crystal, space group, functional, remark, mixing energy relative to In9GaSn2 and In9GaPb2 in the Pmmm structure [meV per atom]
orthorhombic In9GaSnPb, Pmm2, mBEEF, doubtful: it includes the strain energy of another functional's geometry, 0.916